FeCoB2 in Amm2, no. 38 by SevenNet-0 (machine-learned potential) → unit cell volume (8 atoms) 62.87 Å³, volume per atom 7.858 Å³
MgPtPdGe in Pmmm by mBEEF → cell volume 59.61 Å³, number of atoms in the cell 4
LaMnNiSi2 in P4/nmm, no. 129 by DFT (r2SCAN) → volume of the conventional unit cell (10 atoms) 174.0 Å³
Cd2HgMgSSe3 in Pm, no. 6 by HISS → unit cell volume 216.5 Å³, number of formula units Z 1
BaCaOS in P63mc by PBEsol+U → unit cell volume (Z = 2) 200.7 Å³
LiPt5 in P6/mmm, no. 191 by PET-OMAD-S (machine-learned potential) → cell volume V (Z = 1) 102.9 Å³
wurtzite MgO in P63mc, no. 186 by SCAN → volume of the conventional unit cell (4 atoms) 46.92 Å³
BaCaRh2Ge2 in P4mm, no. 99 by DFT (r2SCAN) → conventional cell volume 147.6 Å³, number of formula units Z 1